r2SCAN run on ZrCu4Zn5 in P4/mmm, no. 123 finished: interband part of Im ε(ω) at a photon energy of 3 eV = 11, interband part of Im ε(ω) at a photon energy of 5 eV = 6.5